Simulation summary

At the DFT-HSE06 level, MgZnS₂ [Pmc2₁] (remark: doubtful: it includes the strain energy of another functional's geometry) shows an energy relative to the R3m structure of -7.21 meV/atom.